[BEEF-vdW] LiSe8 (space group C2/m): electronic density of states near the Fermi level (within about 0.4 eV) = 0.315 states/eV per atom